Simulation summary

[PBEsol] FeNiB2 [Pmn2_1, No. 31]: volume of the conventional unit cell = 61.51 Å³, number of formula units Z = 2
[r2SCAN] RbKLi2Mn4As4 [Pmma]: unit cell volume = 528.0 Å³, number of formula units Z = 2, volume per atom = 22.00 Å³
[PBEsol] Sc3Ag2Ga4 [C2/m, No. 12]: unit cell volume = 319.3 Å³, number of formula units Z = 2, volume per atom = 17.74 Å³
[r2SCAN] Ag2ZnGeTeS3 [Cm, No. 8]: cell volume V (Z = 2) = 373.8 Å³
[r2SCAN] Ta5AlGe2 [I4/mcm, No. 140]: unit cell volume = 534.1 Å³, number of formula units Z = 4
[PBEsol] Mn4STe3 [R3m, No. 160] (remark: not the ground state): conventional cell volume (hexagonal axes) = 652.3 Å³, number of formula units Z = 3
[MS1] Ba5Sb2OSe [P4/mmm, No. 123]: volume of the unit cell (Z = 1) = 338.8 Å³
[r2SCAN] Ca3CrS5 [P6_3/mcm, No. 193]: unit-cell volume (18 atoms) = 352.8 Å³, volume per atom = 19.60 Å³
[PET-OMat-S (machine-learned potential)] Cu2GeSe2Te [Imm2, No. 44]: volume of the conventional unit cell = 286.5 Å³, number of atoms in the cell = 12
[r2SCAN+rVV10+SOC] PbSn2ZnSe4 [Cm, No. 8]: cell volume (Z = 2) = 443.0 Å³
[r2SCAN+rVV10+SOC] Hf2InAl [P4/mmm]: unit-cell volume (4 atoms) = 78.76 Å³, volume per atom = 19.69 Å³
[r2SCAN] Zr2CdB3 [P-3m1, No. 164]: conventional cell volume = 158.6 Å³, number of formula units Z = 2, volume per atom = 13.22 Å³
[r2SCAN] Ca2IrRhZn4 [Amm2, No. 38]: conventional cell volume = 301.9 Å³, number of atoms in the cell = 16
[r2SCAN+D4] ZnSb4(NH3)6S7 [P-1, No. 2]: unit cell volume (72 atoms) = 998.6 Å³
[PET-MAD-S 1.6+D3(BJ) (machine-learned potential)] CsMg2Cd2As3 [P-4m2, No. 115]: unit cell volume = 212.3 Å³, number of formula units Z = 1, volume per atom = 26.53 Å³
[HSEsol] Al3B2As5 [Imm2, No. 44]: cell volume = 370.8 Å³, number of formula units Z = 2
[PBEsol] copper(II) phosphide (Cu3P2) [P-4m2, No. 115]: volume of the unit cell (5 atoms) = 67.14 Å³
[MACE-MPA-0 (machine-learned potential)] KVTe3 [C2221]: conventional cell volume = 651.5 Å³, number of atoms in the cell = 20
[r2SCAN] VRh2Al2 [P4mm, No. 99]: unit cell volume = 134.1 Å³, number of atoms in the cell = 10, volume per atom = 13.41 Å³
[GFN1-xTB (tight binding)] C2SiGe5 [Pm]: unit cell volume = 142.6 Å³, number of atoms in the cell = 8
[PBE+D3] cadmium indium sulfide (CdIn2S4) [Fd-3m, No. 227]: unit cell volume = 1291 Å³, number of formula units Z = 8
[PET-OMat-S (machine-learned potential)] Ti2Cr [I4/mmm, No. 139]: unit cell volume = 91.26 Å³, number of formula units Z = 2
[PET-OMAD-S (machine-learned potential)] silica (SiO2) [P6_422, No. 181]: cell volume V (9 atoms) = 124.7 Å³
[PBE] Sn3GeSi2N8 [Pm, No. 6]: volume of the conventional unit cell (14 atoms) = 196.2 Å³